Simulation summary

formula, space group, method, result
Fr2BaNb2O7, C2/m, r²SCAN shifted to the HSE06 gap, optical absorption edge at 1 μm⁻¹ (direct transitions only) 4.58 eV; calculated absorption onset relative to the band gap 1.09 eV; optical absorption edge at 10 μm⁻¹ (direct transitions only) 4.89 eV; α_dir(589 nm) 0.00 per μm; ideal PCE at 0.5 μm absorber thickness (direct transitions only) 0.0 %
Cs3YF6, I4/mmm, r²SCAN shifted to the HSE06 gap, optical absorption edge at 1 μm⁻¹ (direct transitions only) 7.55 eV; calculated absorption onset relative to the band gap 0.24 eV; optical absorption edge at 10 μm⁻¹ (direct transitions only) 9.38 eV; α_dir(589 nm) 0.00 per μm; ideal PCE at 0.5 μm absorber thickness (direct transitions only) 0.0 %
Na2CaGe6O14, C2, r²SCAN shifted to the HSE06 gap, optical absorption edge at 1 μm⁻¹ (direct transitions only) 5.12 eV; calculated absorption onset relative to the band gap 0.35 eV; optical absorption edge at 10 μm⁻¹ (direct transitions only) 6.04 eV; α_dir(589 nm) 0.00 per μm; ideal PCE at 0.5 μm absorber thickness (direct transitions only) 0.0 %
monoclinic CH4EuNaO7P2, "P2_1/c, #14", r²SCAN+rVV10 shifted to the HSE06 gap, optical absorption edge at 1 μm⁻¹ (direct transitions only) 3.20 eV; calculated absorption onset relative to the band gap 0.00 eV; optical absorption edge at 10 μm⁻¹ (direct transitions only) 3.21 eV; α_dir(589 nm) 0.00 per μm; ideal PCE at 0.5 μm absorber thickness (direct transitions only) 2.8 %
tetragonal AuNaRb2F6, "I4/m, #87", r²SCAN shifted to the HSE06 gap, optical absorption edge at 1 μm⁻¹ (direct transitions only) 3.47 eV; calculated absorption onset relative to the band gap 0.03 eV; optical absorption edge at 10 μm⁻¹ (direct transitions only) 6.69 eV; α_dir(589 nm) 0.00 per μm; ideal PCE at 0.5 μm absorber thickness (direct transitions only) 1.1 %
triclinic C21H25NO6, "P1, #1", r²SCAN+rVV10 shifted to the HSE06 gap, optical absorption edge at 1 μm⁻¹ (direct transitions only) 4.35 eV; calculated absorption onset relative to the band gap 0.00 eV; optical absorption edge at 10 μm⁻¹ (direct transitions only) 4.36 eV; α_dir(589 nm) 0.00 per μm; ideal PCE at 0.5 μm absorber thickness (direct transitions only) 0.0 %
orthorhombic NpLiRbS3, "Cmcm, #63", r²SCAN+rVV10 shifted to the HSE06 gap, optical absorption edge at 1 μm⁻¹ (direct transitions only) 2.82 eV; calculated absorption onset relative to the band gap 0.11 eV; optical absorption edge at 10 μm⁻¹ (direct transitions only) 3.86 eV; α_dir(589 nm) 0.00 per μm; ideal PCE at 0.5 μm absorber thickness (direct transitions only) 6.2 %
monoclinic Ca5GeBr12, "C2/m, #12", r²SCAN+rVV10 shifted to the HSE06 gap, optical absorption edge at 1 μm⁻¹ (direct transitions only) 4.49 eV; calculated absorption onset relative to the band gap 0.00 eV; optical absorption edge at 10 μm⁻¹ (direct transitions only) 4.78 eV; α_dir(589 nm) 0.00 per μm; ideal PCE at 0.5 μm absorber thickness (direct transitions only) 0.0 %
β-Cu2V2O7, C2/c, r²SCAN shifted to the HSE06 gap, optical absorption edge at 1 μm⁻¹ (direct transitions only) 3.71 eV; calculated absorption onset relative to the band gap 0.14 eV; optical absorption edge at 10 μm⁻¹ (direct transitions only) 3.82 eV; α_dir(589 nm) 0.00 per μm; ideal PCE at 0.5 μm absorber thickness (direct transitions only) 0.5 %
BaCa(BO3)F, Cm, r²SCAN shifted to the HSE06 gap, optical absorption edge at 1 μm⁻¹ (direct transitions only) 6.58 eV; calculated absorption onset relative to the band gap 0.94 eV; optical absorption edge at 10 μm⁻¹ (direct transitions only) 7.61 eV; α_dir(589 nm) 0.00 per μm; ideal PCE at 0.5 μm absorber thickness (direct transitions only) 0.0 %
orthorhombic MnBaO2At, "Cmcm, #63", r²SCAN+U+rVV10 shifted to the HSE06 gap, optical absorption edge at 1 μm⁻¹ (direct transitions only) 3.34 eV; calculated absorption onset relative to the band gap 0.12 eV; optical absorption edge at 10 μm⁻¹ (direct transitions only) 4.59 eV; α_dir(589 nm) 0.00 per μm; ideal PCE at 0.5 μm absorber thickness (direct transitions only) 1.9 %
CsAs3O8, C2/c, r²SCAN shifted to the HSE06 gap, optical absorption edge at 1 μm⁻¹ (direct transitions only) 5.19 eV; calculated absorption onset relative to the band gap 0.59 eV; optical absorption edge at 10 μm⁻¹ (direct transitions only) 5.92 eV; α_dir(589 nm) 0.00 per μm; ideal PCE at 0.5 μm absorber thickness (direct transitions only) 0.0 %
monoclinic Al10PtBa3O20, "C2/m, #12", r²SCAN shifted to the HSE06 gap, optical absorption edge at 1 μm⁻¹ (direct transitions only) 5.21 eV; calculated absorption onset relative to the band gap 0.59 eV; optical absorption edge at 10 μm⁻¹ (direct transitions only) 6.46 eV; α_dir(589 nm) 0.00 per μm; ideal PCE at 0.5 μm absorber thickness (direct transitions only) 0.0 %
monoclinic ZrSrGeO5, "C2/c, #15", r²SCAN shifted to the HSE06 gap, optical absorption edge at 1 μm⁻¹ (direct transitions only) 5.91 eV; calculated absorption onset relative to the band gap 0.41 eV; optical absorption edge at 10 μm⁻¹ (direct transitions only) 6.52 eV; α_dir(589 nm) 0.00 per μm; ideal PCE at 0.5 μm absorber thickness (direct transitions only) 0.0 %
orthorhombic SrBa2O3, "Fddd, #70", r²SCAN shifted to the HSE06 gap, optical absorption edge at 1 μm⁻¹ (direct transitions only) 3.83 eV; calculated absorption onset relative to the band gap 0.16 eV; optical absorption edge at 10 μm⁻¹ (direct transitions only) 4.94 eV; α_dir(589 nm) 0.00 per μm; ideal PCE at 0.5 μm absorber thickness (direct transitions only) 0.3 %
SrLa4Si3O13, P63, r²SCAN shifted to the HSE06 gap, optical absorption edge at 1 μm⁻¹ (direct transitions only) 6.57 eV; calculated absorption onset relative to the band gap 0.10 eV; optical absorption edge at 10 μm⁻¹ (direct transitions only) 7.04 eV; α_dir(589 nm) 0.00 per μm; ideal PCE at 0.5 μm absorber thickness (direct transitions only) 0.0 %
tetragonal Sr2FeNbO6 (strontium iron niobate), "I4/m, #87", r²SCAN+U shifted to the HSE06 gap, optical absorption edge at 1 μm⁻¹ (direct transitions only) 3.64 eV; calculated absorption onset relative to the band gap 0.09 eV; optical absorption edge at 10 μm⁻¹ (direct transitions only) 4.16 eV; α_dir(589 nm) 0.00 per μm; ideal PCE at 0.5 μm absorber thickness (direct transitions only) 0.8 %
orthorhombic AuRbSe, "Cmcm, #63", r²SCAN+rVV10 shifted to the HSE06 gap, optical absorption edge at 1 μm⁻¹ (direct transitions only) 3.29 eV; calculated absorption onset relative to the band gap 0.63 eV; optical absorption edge at 10 μm⁻¹ (direct transitions only) 3.62 eV; α_dir(589 nm) 0.00 per μm; ideal PCE at 0.5 μm absorber thickness (direct transitions only) 2.4 %
monoclinic SrTiP2O8, "C2/m, #12", r²SCAN shifted to the HSE06 gap, optical absorption edge at 1 μm⁻¹ (direct transitions only) 4.42 eV; calculated absorption onset relative to the band gap 0.07 eV; optical absorption edge at 10 μm⁻¹ (direct transitions only) 4.86 eV; α_dir(589 nm) 0.00 per μm; ideal PCE at 0.5 μm absorber thickness (direct transitions only) 0.0 %
orthorhombic Bi2O3 (bismuth oxide), "Pbcn, #60", r²SCAN shifted to the HSE06 gap+SOC, optical absorption edge at 1 μm⁻¹ (direct transitions only) 3.40 eV; calculated absorption onset relative to the band gap 0.40 eV; optical absorption edge at 10 μm⁻¹ (direct transitions only) 3.70 eV; α_dir(589 nm) 0.00 per μm; ideal PCE at 0.5 μm absorber thickness (direct transitions only) 1.5 %
triclinic Np2NaRbBr8, "P-1, #2", r²SCAN+rVV10 shifted to the HSE06 gap, optical absorption edge at 1 μm⁻¹ (direct transitions only) 3.33 eV; calculated absorption onset relative to the band gap 0.11 eV; α_dir(589 nm) 0.00 per μm; ideal PCE at 0.5 μm absorber thickness (direct transitions only) 1.9 %
orthorhombic ZnTl2KF5, "Immm, #71", r²SCAN shifted to the HSE06 gap, optical absorption edge at 1 μm⁻¹ (direct transitions only) 4.58 eV; calculated absorption onset relative to the band gap 0.14 eV; optical absorption edge at 10 μm⁻¹ (direct transitions only) 4.85 eV; α_dir(589 nm) 0.00 per μm; ideal PCE at 0.5 μm absorber thickness (direct transitions only) 0.0 %
orthorhombic GaNH3F3, "Aem2, #39", r²SCAN+rVV10 shifted to the HSE06 gap, optical absorption edge at 1 μm⁻¹ (direct transitions only) 7.89 eV; calculated absorption onset relative to the band gap 0.21 eV; optical absorption edge at 10 μm⁻¹ (direct transitions only) 8.55 eV; α_dir(589 nm) 0.00 per μm; ideal PCE at 0.5 μm absorber thickness (direct transitions only) 0.0 %
CaSiN2, I-42d, r²SCAN shifted to the HSE06 gap, optical absorption edge at 1 μm⁻¹ (direct transitions only) 5.58 eV; calculated absorption onset relative to the band gap 0.18 eV; optical absorption edge at 10 μm⁻¹ (direct transitions only) 5.69 eV; α_dir(589 nm) 0.00 per μm; ideal PCE at 0.5 μm absorber thickness (direct transitions only) 0.0 %
rhombohedral YAg2CsCl6, "R3, #146", r²SCAN+rVV10 shifted to the HSE06 gap, optical absorption edge at 1 μm⁻¹ (direct transitions only) 4.80 eV; calculated absorption onset relative to the band gap 0.92 eV; optical absorption edge at 10 μm⁻¹ (direct transitions only) 4.99 eV; α_dir(589 nm) 0.00 per μm; ideal PCE at 0.5 μm absorber thickness (direct transitions only) 0.0 %
monoclinic NH4SbO2, "P2_1/c, #14", r²SCAN+rVV10 shifted to the HSE06 gap, optical absorption edge at 1 μm⁻¹ (direct transitions only) 4.27 eV; calculated absorption onset relative to the band gap 0.38 eV; optical absorption edge at 10 μm⁻¹ (direct transitions only) 4.52 eV; α_dir(589 nm) 0.00 per μm; ideal PCE at 0.5 μm absorber thickness (direct transitions only) 0.0 %
tetragonal LiSiBS4, "I-4, #82", r²SCAN shifted to the HSE06 gap, optical absorption edge at 1 μm⁻¹ (direct transitions only) 4.52 eV; calculated absorption onset relative to the band gap 0.47 eV; optical absorption edge at 10 μm⁻¹ (direct transitions only) 5.02 eV; α_dir(589 nm) 0.00 per μm; ideal PCE at 0.5 μm absorber thickness (direct transitions only) 0.0 %
orthorhombic MnMg3O4, "Cmmm, #65", r²SCAN+U shifted to the HSE06 gap, optical absorption edge at 1 μm⁻¹ (direct transitions only) 5.02 eV; calculated absorption onset relative to the band gap 1.14 eV; optical absorption edge at 10 μm⁻¹ (direct transitions only) 5.40 eV; α_dir(589 nm) 0.00 per μm; ideal PCE at 0.5 μm absorber thickness (direct transitions only) 0.0 %
triclinic KC2O4N5·2H2O, "P1, #1", r²SCAN+rVV10 shifted to the HSE06 gap, optical absorption edge at 1 μm⁻¹ (direct transitions only) 3.86 eV; calculated absorption onset relative to the band gap 0.04 eV; optical absorption edge at 10 μm⁻¹ (direct transitions only) 3.86 eV; α_dir(589 nm) 0.00 per μm; ideal PCE at 0.5 μm absorber thickness (direct transitions only) 0.1 %
Cr2Si2O7, C2/m, r²SCAN+U shifted to the HSE06 gap, optical absorption edge at 1 μm⁻¹ (direct transitions only) 4.75 eV; calculated absorption onset relative to the band gap 0.10 eV; optical absorption edge at 10 μm⁻¹ (direct transitions only) 4.92 eV; α_dir(589 nm) 0.00 per μm; ideal PCE at 0.5 μm absorber thickness (direct transitions only) 0.0 %
triclinic C11H12OS2, "P-1, #2", r²SCAN+rVV10 shifted to the HSE06 gap, optical absorption edge at 1 μm⁻¹ (direct transitions only) 3.54 eV; calculated absorption onset relative to the band gap 0.42 eV; optical absorption edge at 10 μm⁻¹ (direct transitions only) 4.62 eV; α_dir(589 nm) 0.00 per μm; ideal PCE at 0.5 μm absorber thickness (direct transitions only) 1.5 %
rhombohedral NpAc6O12, "R-3, #148", r²SCAN shifted to the HSE06 gap, optical absorption edge at 1 μm⁻¹ (direct transitions only) 4.06 eV; calculated absorption onset relative to the band gap 0.39 eV; optical absorption edge at 10 μm⁻¹ (direct transitions only) 4.62 eV; α_dir(589 nm) 0.00 per μm; ideal PCE at 0.5 μm absorber thickness (direct transitions only) 0.0 %